According to r2SCAN meta-GGA, Rh2CoAl in Fm-3m has a density of 9.32 g/cc, an E_hull (compound itself excluded from the hull) of 55 meV/atom and an E_coh of 5.34 eV/atom.
According to r²SCAN+rVV10, Ge42Sb19Se39 glass (remark: a learned potential made the glass) has a density of 5.061 g/cc, a modulus of elasticity of 32.948 GPa, an average CN of 3.067, a bond length averaged over all bonds of 2.544 Å and a formation energy of -0.058 eV/atom.
According to r²SCAN+rVV10, Ba8Pb3Bi4PtO24 in R-3 has a density of 8.31 g/cc, an E_hull (compound itself excluded from the hull) of 22 meV/atom, an E_coh of 4.79 eV/atom and an electronic DOS g(EF) of 0.26 per eV per atom.
At the r2SCAN meta-GGA level, Sr3Bi2O in Pbam (no spin) shows a density of 6.22 g/cc, an E_coh of 3.73 eV/atom and an electronic DOS g(EF) of 0.078 per eV per atom.